Simulation summary

tetragonal Mn5BeB2(105) slab (space group I4/mcm, #140)
functional: DFT (r2SCAN)
surface energy: 2.47 J/m²

USb2 (space group P4/nmm), +1% uniaxial strain along [110]
functional: DFT (r2SCAN)
net magnetic moment: 0.00 μB per atom

triclinic Mg5Ga6O14 (space group P-1, #2)
functional: DFT (r2SCAN)
computed least direct gap: 3.61 eV

orthorhombic Sc6ZrIn5 (space group Immm, #71)
functional: DFT (r2SCAN)
formation energy: -0.45 eV per atom

triclinic PbBiVO5 (space group P-1, #2)
functional: DFT (r2SCAN)
volume: 16.2 Å³ per atom

HfRuSi (space group P-62m), (11-21) surface, ending in 2 Si over 2 Hf and, on the other side, ending in RuSi over Hf
functional: DFT (r2SCAN)
mean surface energy: 2.13 J/m²
mean tensile surface stress averaged over directions: 1.6 N/m

Fr2AgNiF6 (space group I4/mmm)
functional: r²SCAN+U
nearest neighbours (Ni–F): 1.93 Å
nearest neighbours (Ag–F): 2.14 Å
nearest neighbours (Fr–F): 3.02 Å

tetragonal Cs3MnF7 (space group P4/mbm, #127)
functional: r²SCAN + SOC
orbital moments (spins along c, Mn): -0.017 μB

orthorhombic Al2SeO6 (space group Pnnm, #58)
functional: Boltzmann equation in r²SCAN
share of the lattice thermal conductivity that is tunnelling between modes at 300 K by the Boltzmann equation in r2SCAN: 1.47 %
ratio of the best direction's lattice thermal conductivity to the worst's at 300 K by the Boltzmann equation in r2SCAN: 1.33
lattice thermal conductivity in its worst direction at 300 K by the Boltzmann equation in r2SCAN: 22.65 W/(m K)
mean width of the phonons, as a share of their frequency, at 300 K by the Boltzmann equation in r2SCAN: 0.75 %
mean lattice thermal conductivity at 300 K by the Boltzmann equation in r2SCAN: 27.05 W/(m K)
mean lattice thermal conductivity in r2SCAN at 300 K in grains of 20 nm: 7.9 W/(m K)

rhombohedral NaPuTeSe (space group R3m, #160)
functional: r²SCAN+rVV10
other spins edge below the valence band top: 0.89 eV
other spins edge above the conduction band bottom: 1.21 eV

orthorhombic La3AsS2 (space group Immm, #71)
functional: r²SCAN+rVV10
elastic constant (C11): 139 GPa
elastic constant (C12): 24.4 GPa
elastic constant (C13): 80.7 GPa
elastic constant (C22): 197 GPa
elastic constant (C23): 24.1 GPa
elastic constant (C33): 136 GPa

monoclinic LuNiO3 (space group P21/c, #14)
functional: r²SCAN+U and PBEsol+U
electronic permittivity: 19.1
ionic permittivity: 9.73
refractive index: 4.37
birefringence: 0.425
reflectance below the gap: 0.393
electronic polarisability: 10.5 Å³ per formula unit

Cu2MnSnTe2Se2 (space group C2), at 300 K
functional: r²SCAN+rVV10
lattice thermal conductivity within one 100 nm grain (a): 2.2 W/(m K)
lattice thermal conductivity within one 100 nm grain (b): 2.5 W/(m K)
lattice thermal conductivity within one 100 nm grain (c): 2.5 W/(m K)

trigonal SrCa2As2 (space group P-3m1, #164), (0001) in-plane biaxial strain of +1.2%
functional: DFT (r2SCAN)
lowest optical phonon at the zone centre (negative if imaginary): 97.28 cm⁻¹
mean electronic relative permittivity: 6.476
long-wavelength refractive index (mean over directions): 2.545
birefringence (extraordinary less ordinary index): 0.085

Zn0.25Cd0.75Se/Zn0.25Mg0.75Se0.75Te0.25 on InP(001)
functional: HSE06 + SOC
electron barrier from the first layer into the second: 0.991 eV
hole barrier from the first layer into the second: 0.112 eV
computed first layer's gap: 1.51 eV
computed second layer's gap: 2.61 eV

tetragonal La6FeNiIn2 (space group I4mm, #107)
functional: DFT (r2SCAN)
states at the Fermi level per eV per atom of its element (La 5d): 0.81
states at the Fermi level per eV per atom of its element (La 4f): 0.13
states at the Fermi level per eV per atom of its element (Fe 3d): 0.40
states at the Fermi level per eV per atom of its element (Ni 3d): 0.20
states at the Fermi level per eV per atom of its element (In 5s): 0.012
states at the Fermi level per eV per atom of its element (In 5p): 1.27

hexagonal Zn3SeTe2 (space group P63mc, #186)
functional: DFT (r2SCAN)
lowest optical phonon at the zone centre (negative if imaginary): 27.61 cm⁻¹
mean lattice thermal conductivity at 300 K: 9.371 W/(m K)
lattice thermal conductivity across the c axis at 300 K: 10.17 W/(m K)
lattice thermal conductivity along the c axis at 300 K: 7.769 W/(m K)
mean lattice thermal conductivity at 300 K with a single isotope of each element: 9.744 W/(m K)

Ti3Fe2Pd (space group P4/mmm)
functional: OFR2
formation energy: -0.44 eV per atom

rhombohedral HgHfS2 (space group R3m, #160)
functional: r²SCAN+rVV10
hole mass (in the ab plane): 0.58 m_e
hole mass (along c): 16 m_e

CuPt-ordered Ga0.5Al0.5As, p-type carriers
functional: HSE06 + SOC
highest power factor over relaxation time (with a coefficient of at least 100 microvolt per K, 300 K): 6.8 ×10¹⁰ W/(m K² s)
highest power factor over relaxation time (with a coefficient of at least 100 microvolt per K, 600 K): 29 ×10¹⁰ W/(m K² s)

wurtz-stannite Li2CdSnS4, V_{S}, Wyck. 2a, frac. coords. 0 0.68 0.63
functional: hybrid DFT (HSE06)
transition level above valence band (+2/0): 1.22 eV
transition level below conduction band (+2/0): 1.85 eV

Y2C electride, neutral O_{i}, C-rich limit, 36-atom supercell
functional: DFT (r2SCAN)
formation energy: -6.24 eV

orthorhombic YIrIn4 (space group Cmcm, #63)
functional: DFT (r2SCAN)
interband ε2 (0.5 eV): 60
interband ε2 (0.75 eV): 39
interband ε2 (1 eV): 30
interband ε2 (1.25 eV): 29
interband ε2 (1.5 eV): 27
interband ε2 (2 eV): 22

trigonal Cs2PtF6 (space group P-3m1, #164)
functional: hybrid DFT (HSE06)
computed band gap: 4.96 eV